Within DFT (r2SCAN), ordered Cd0.8Zn0.2S (R3m) (remark: signs depend on the cell's orientation) is found to have a lattice-mediated part of the Pockels coefficient r33 of -1.08 pm/V, a lattice-mediated part of the Pockels coefficient r22 of 0.97 pm/V, a lattice-mediated part of the Pockels coefficient r51 of 0.68 pm/V and a lattice-mediated part of the Pockels coefficient r13 of 0.48 pm/V.

Sn3(PO4)F3 (R3) was studied in DFT (r2SCAN) (remark: signs depend on the cell's orientation), where its lattice-mediated part of the Pockels coefficient r51 equals -3.53 pm/V, its lattice-mediated part of the Pockels coefficient r11 equals 2.66 pm/V, its lattice-mediated part of the Pockels coefficient r33 equals -3.24 pm/V, its lattice-mediated part of the Pockels coefficient r41 equals -2.66 pm/V, its lattice-mediated part of the Pockels coefficient r13 equals 1.50 pm/V and its lattice-mediated part of the Pockels coefficient r22 equals -1.07 pm/V.

Within DFT (r2SCAN), Ta2Ir2GaSb (I-42d) (remark: signs depend on the cell's orientation) is found to have a lattice-mediated part of the Pockels coefficient r41 of 0.73 pm/V and a lattice-mediated part of the Pockels coefficient r63 of 0.66 pm/V.

Within DFT (r2SCAN), Hg3AsS4Br (P63mc) (remark: signs depend on the cell's orientation) is found to have a lattice-mediated part of the Pockels coefficient r33 of 3.66 pm/V, a lattice-mediated part of the Pockels coefficient r51 of -3.19 pm/V and a lattice-mediated part of the Pockels coefficient r13 of 0.26 pm/V.

ZnAs2 (I4122) was studied in DFT (r2SCAN) (remark: signs depend on the cell's orientation), where its lattice-mediated part of the Pockels coefficient r41 equals -0.21 pm/V.

Within r2SCAN and r2SCAN+rVV10, chalcopyrite In0.5Al0.5As (remark: signs depend on the cell's orientation) is found to have a lattice-mediated part of the Pockels coefficient r63 of 0.39 pm/V and a lattice-mediated part of the Pockels coefficient r41 of 0.70 pm/V.

Within DFT (r2SCAN), Pb5ZrTi4O15 (Cmm2) (remark: signs depend on the cell's orientation) is found to have a lattice-mediated part of the Pockels coefficient r51 of 16.8 pm/V, a lattice-mediated part of the Pockels coefficient r42 of 15.9 pm/V, a lattice-mediated part of the Pockels coefficient r13 of 5.89 pm/V, a lattice-mediated part of the Pockels coefficient r23 of 5.85 pm/V and a lattice-mediated part of the Pockels coefficient r33 of 3.59 pm/V.

Within r2SCAN and r2SCAN+rVV10, ordered CdTe0.75Se0.25 (P-43m) (remark: signs depend on the cell's orientation) is found to have a lattice-mediated part of the Pockels coefficient r41 of 0.65 pm/V.